C7H17NaO10 [P21] was studied in r²SCAN+rVV10, where its unit cell volume equals 560.0 Å³ and its number of atoms in the cell equals 70.

Ge₂Si₂N₄SO [Cm, monoclinic] was studied in MACE-MPA-0 (machine-learned potential), where its unit cell volume (20 atoms) equals 271.5 Å³.

Zn₄Rh₂La [P4₂/mnm, tetragonal] was studied in r2SCAN meta-GGA, where its unit cell volume (14 atoms) equals 237.4 Å³.

potassium hexafluorobismuthate(V) [P312, trigonal] was studied in PET-MAD-S 1.6 (machine-learned potential), where its unit cell volume (8 atoms) equals 158.9 Å³.

Within DFT (PBEsol), Mn4GeS8 [F-43m] is found to have a unit cell volume (52 atoms) of 803.3 Å³.

Within MACE-MPA-0 (machine-learned potential), AlCuTi [P6₃/mmc, hexagonal] is found to have a unit cell volume (6 atoms) of 88.19 Å³ and a volume per atom of 14.70 Å³.

GaIn₂Mg₃Ba₃ [P6̄2m, hexagonal] was studied in PET-MAD-S 1.6 (machine-learned potential), where its unit cell volume equals 293.7 Å³ and its number of atoms in the cell equals 9.

Within DFT (PBEsol), Cu₆RhPt [P4/mmm, tetragonal] is found to have a unit cell volume of 97.24 Å³ and a number of atoms in the cell of 8.

Within r2SCAN meta-GGA, NaIn [Fd-3m] is found to have a unit cell volume of 392.6 Å³ and a number of formula units Z of 8.

Within MACE-MPA-0 (machine-learned potential), LaBa₂SbO₆ [C2/m, monoclinic] is found to have a unit cell volume (20 atoms) of 332.1 Å³.

InPd₂Mg₄ [P6₃/mmc, hexagonal] was studied in r2SCAN meta-GGA, where its unit cell volume (14 atoms) equals 264.0 Å³.

Within DFT (PBEsol), NbTa₂P₃ [P6̄2c, hexagonal] is found to have a unit cell volume of 210.5 Å³ and a number of formula units Z of 2.